DFT results

r2SCAN run on orthorhombic BaGe3Ni (Cmcm) finished: interband ε2 (0.5 eV) = 64, interband ε2 (0.75 eV) = 44, interband ε2 (1 eV) = 33, interband ε2 (1.25 eV) = 30, interband ε2 (1.5 eV) = 25, interband ε2 (2 eV) = 17
PET-MAD-S 1.6 (machine-learned potential) run on MgZnO2 (R3m), -2% biaxial strain in the (0001) plane finished: volume = 11.5 Å³ per atom
r2SCAN+rVV10 run on triclinic C14H14MnN10 (P-1) finished: elastic constant (C11) = 30.8 GPa, elastic constant (C12) = 10.9 GPa, elastic constant (C13) = 18.5 GPa, elastic constant (C22) = 21.4 GPa, elastic constant (C23) = 11.4 GPa, elastic constant (C33) = 28.1 GPa
PBEsol+DMFT run on orthorhombic Cr2O (Pbcn) finished: largest lasting moment of a d shell in the paramagnet = 0.609 μB, largest instantaneous moment of a d shell = 2.180 μB, mass enhancement of the quasiparticles = 1.680